Computed values

| crystal | space group | method | result |
|---|---|---|---|
| HfSiTi | P4/nmm, tetragonal | MACE-MPA-0 (machine-learned potential) | unit cell volume (Z = 2) 106.9 Å³; volume per atom 17.81 Å³ |
| MoPt4Ta | Pmmm, orthorhombic | HSE06 | unit cell volume (Z = 1) 91.72 Å³ |
| Cs3Ge13Si4 | Fd-3m, cubic | r²SCAN | unit cell volume 3928 Å³; number of atoms in the cell 160 |
| Ba4P2S | Cmce, orthorhombic | r²SCAN+D3(BJ)-ATM | unit cell volume 1063 Å³; number of atoms in the cell 28 |